Simulation summary

r²SCAN predicts that C10H4Fe2O7S [P-1, #2] has a r2SCAN gap without SOC of 2.67 eV.

r²SCAN predicts that C7H10N2O5 [P21, #4] has a r2SCAN gap without SOC of 4.76 eV.

r²SCAN gives Y2SrH8 [Immm, #71] a r2SCAN gap without SOC of 1.36 eV.

r²SCAN predicts that potassium dititanate [C2/m, #12] has a r2SCAN gap without SOC of 3.80 eV.